Computed values

S$_4$SbTi [P2/m] by r2SCAN+rVV10 -> volume of the unit cell (6 atoms) 130.3 Å³, volume per atom 21.72 Å³
NiPd$_2$ [Immm] by PET-OMat-S (machine-learned potential) -> volume of the unit cell 83.69 Å³, number of atoms in the cell 6, volume per atom 13.95 Å³
Mg6BiAs3 [Cm] by DFT (LDA) -> volume of the unit cell (20 atoms) 440.0 Å³
AgCuPSe$_4$ [I-4] by r2SCAN+rVV10 -> volume of the unit cell 340.3 Å³, number of atoms in the cell 14
AgAu3GeSb3 [Pm-3m] by DFT (r2SCAN) -> volume of the unit cell (Z = 1) 179.6 Å³
Li$_{19}$Nb$_3$Rh$_2$Te$_5$ [P4mm] by DFT (r2SCAN) -> volume of the unit cell 1205 Å³, number of atoms in the cell 58
HgGeF6 [P4/mmm] by DFT (LDA) -> volume of the unit cell (8 atoms) 141.9 Å³
N$_2$TaW [P-6] by PET-OMat-S (machine-learned potential) -> volume of the unit cell (Z = 3) 134.8 Å³
Al$_2$GaIn$_3$P$_6$ [P3m1] by GFN1-xTB (tight binding) -> volume of the unit cell 288.3 Å³, number of atoms in the cell 12, volume per atom 24.03 Å³
Mg3Rh2Cu [Cmmm] by HSEsol -> volume of the unit cell (Z = 2) 173.7 Å³
Au$_2$K$_2$S$_4$Sn [P-1] by r2SCAN+D4 -> volume of the unit cell (Z = 2) 482.8 Å³
BiSeTeTl [P-6m2] by DFT (PBEsol) -> volume of the unit cell 250.7 Å³, number of atoms in the cell 8
silver perrhenate scheelite by DFT (PBE) -> volume of the unit cell (Z = 4) 361.4 Å³
AgRhS$_4$Sn [Imma] by DFT (r2SCAN) -> volume of the unit cell (Z = 4) 568.3 Å³, volume per atom 20.30 Å³
PdRuSi$_4$ [R-3m] by DFT (PBE) -> volume of the unit cell (hexagonal axes) 564.3 Å³, number of formula units Z 6, volume per atom 15.68 Å³
MoO$_6$Sc$_2$ [P4$_2$/mnm] by DFT (r2SCAN) -> volume of the unit cell (Z = 2) 210.2 Å³, volume per atom 11.68 Å³